DFT results

Y₃Ag (Immm) | r2SCAN meta-GGA | calculated E_gap 0.0 eV
ordered Cs₀.₅Rb₀.₅VN₂ (F4̄3m) | rev-vdW-DF2 | polycrystalline shear modulus in the Voigt-Reuss-Hill approximation 41.29 GPa | E_Hill 109.8 GPa | highest zone-center phonon frequency of the computed cell 1041 cm⁻¹ | ν_VRH 0.330 | isotropic aggregate V_P 6.133 km/s | v_t (polycrystal) 3.090 km/s
GeS2 (I-42d), at 300 K | r2SCAN meta-GGA | cubic anharmonicity of the forces at classical thermal amplitudes as a percentage of the harmonic term 16 | 4ph percentage of the scattering rate of heat-carrying modes 13 | percentage of κ_lat carried by phonon coherences 1
Sn₄H₈N₂S₂ (C2/c) | r²SCAN+rVV10 | volume 16 Å³/atom
Mg₂Te₂O₇ (Cm), missing Te atom, 2a position, fractional coordinates 0.72, 0, 0.37, equilibrated with the crystal's decomposition phases | r²SCAN with HSE06 band edges | formation energy with the Fermi level at midgap 5.38 eV
LiMgAl₃H₁₂ (P2₁/c) | r2SCAN meta-GGA | stiffness matrix element C44 9.6 GPa | stiffness matrix element C55 11.0 GPa | stiffness matrix element C66 12.5 GPa | stiffness matrix element C15 1.4 GPa | stiffness matrix element C25 0.6 GPa | stiffness matrix element C35 2.2 GPa
InSe₃ (P1) | PET-OMat-S+D3(BJ) (machine-learned potential) | ΔH_f -0.3 eV per atom
C in place of Ge at the interface of NiGe(001) on Ge(001), 1.03×10¹⁴ per cm² | r2SCAN meta-GGA (remark: another sort of site lies lower; the Fermi level reaches a band edge; an idealized interface; this method failed its lab check) | dopant-induced shift of the electron Schottky barrier -0.06 eV
Bi₃W₂SbO₁₂ (P1), conduction-band electrons | r²SCAN + spin-orbit coupling | S (600 K, doping 1e+18 cm⁻³) -617 uV/K | S (600 K, doping 1e+19 cm⁻³) -419 uV/K | S (600 K, doping 1e+20 cm⁻³) -225 uV/K | S (600 K, doping 1e+21 cm⁻³) -69 uV/K
ordered Sr₀.₅Ca₀.₅Sn₂Se₃ (C2/m) | PET-OMAD-S (machine-learned potential) | polycrystalline shear modulus in the Voigt-Reuss-Hill approximation 24.18 GPa | E_Hill 61.72 GPa | highest zone-center phonon frequency of the computed cell 191.9 cm⁻¹ | mixing enthalpy with respect to Immm CaSn₂Se₃ and Immm SrSn₂Se₃ -0.942 meV per atom | ν_VRH 0.276 | isotropic aggregate V_P 3.767 km/s
Ti₃CuN(001) (Cmcm) | r2SCAN meta-GGA | γ_surf 2.3 J/m2
non-crystalline 73.4SiO₂-15.2Al₂O₃-11.4B₂O₃ (mol%) | r²SCAN+rVV10 (remark: a learned potential made the glass) | mass density (ρ) 2.259 g/cm^3 | Young's modulus 63.4 GPa | cation coordination number (mean) 3.84 | mean bond distance 1.617 Å | formation energy -2.91 eV per atom
BiMn2O5 (Pbam) | r²SCAN+U | RMS atomic displacement (Bi, a axis, 298 K) 0.074 Å | √⟨u_b²⟩ of Bi at 298 K 0.069 Å | rms thermal displacement of Bi atoms parallel to c at 298 K 0.071 Å | RMS atomic displacement (Mn, a axis, 298 K) 0.068 Å | √⟨u_b²⟩ of Mn at 298 K 0.058 Å | rms thermal displacement of Mn atoms parallel to c at 298 K 0.056 Å
Hf₈Si₈PS₇ (P4mm) | r2SCAN meta-GGA | ΔH_f -1.2 eV per atom
kesterite Cu₂ZnSnS₄ | r2SCAN meta-GGA | α_e 0.155 | electron polaron binding energy 5.7 meV | electron effective mass including polaronic renormalisation 0.12 mₑ | hole–LO-phonon Fröhlich coupling α_h 0.356 | binding energy of the hole polaron 13 meV | mean longitudinal optical phonon energy 37 meV
Na₄Au₂BiP (Amm2) | HSE06 hybrid DFT | calculated E_gap 0.7 eV